PbCd4Se5 [Imm2] / PBE / cell volume V: 635.6 Å³ / number of formula units Z: 2
Sr3SiS [P3m1] / PBEsol / cell volume (5 atoms): 167.2 Å³
Ba4BiTe2I [I4/mmm] / r²SCAN / volume of the unit cell (16 atoms): 723.0 Å³
Ga3AlBP5 [R3m] / PBEsol / cell volume (hexagonal axes): 554.0 Å³ / number of formula units Z: 3
NaTiWO4 [P3m1] / r2SCAN+D3(BJ) / unit cell volume: 75.04 Å³ / number of atoms in the cell: 7
Mg3Ir2PtIn3 [P-62m] / r2SCAN+SOC / unit cell volume: 159.0 Å³ / number of formula units Z: 1 / volume per atom: 17.67 Å³
K2TaNbO6 [R3m] / PBE / unit-cell volume (hexagonal axes): 397.1 Å³ / number of formula units Z: 3
ordered TiNI0.5Br0.5 [Pmmn] / rev-vdW-DF2 / unit-cell volume (12 atoms): 235.1 Å³
Cd2Zn5Se7 [R3m] / r²SCAN / cell volume (hexagonal axes): 1025 Å³ / number of atoms in the cell: 42 / volume per atom: 24.40 Å³
Ge6Si3C [Cm] / GFN1-xTB (tight binding) / unit cell volume (Z = 2): 422.0 Å³
WNi2Rh [Pmmn] / r²SCAN / unit cell volume (Z = 2): 99.76 Å³
Zn2Ge2SbP3 [C2] / r²SCAN / unit cell volume: 348.8 Å³ / number of formula units Z: 2
Mg3NbSbO8 [R3m] / PBEsol / volume of the unit cell (hexagonal axes): 466.3 Å³ / number of atoms in the cell: 39
ordered GaTe0.5S0.5 [P63mc] / rev-vdW-DF2 / conventional cell volume: 210.1 Å³ / number of atoms in the cell: 8
InAl3P3Sb [P3m1] / rev-vdW-DF2 / volume of the conventional unit cell: 194.5 Å³ / number of formula units Z: 1
Ca2AgAs [Fm-3m] / MACE-MPA-0 (machine-learned potential) / unit cell volume: 388.5 Å³ / number of formula units Z: 4
Co3Pd5 [Pmm2] / SevenNet-0 (machine-learned potential) / cell volume: 112.5 Å³ / number of formula units Z: 1
Sr2InSbO6 [P21/c] / r²SCAN / unit cell volume: 267.8 Å³ / number of atoms in the cell: 20
BaTiP2 [P4/nmm] / r²SCAN / volume of the conventional unit cell (Z = 2): 205.2 Å³
ordered Sn0.25Si0.25Ge0.5 [Pmm2] / GAM / cell volume V: 106.1 Å³ / number of atoms in the cell: 4
Nb4CN4 [I4/m] / r²SCAN / unit-cell volume (Z = 2): 208.6 Å³
titanium dioxide [P2/m] / r²SCAN / unit-cell volume (30 atoms): 320.7 Å³
tetradymite-type Sb2SeTe2 / PBE+D3(BJ) / unit cell volume (hexagonal axes): 445.2 Å³ / number of atoms in the cell: 15
CeIn3 [Pm-3m] / PBE / cell volume V: 105.0 Å³ / number of formula units Z: 1